Calculated properties

compound	space group	theory	bulk modulus [GPa]
BaAu4Zn6	P-6m2	r2SCAN	89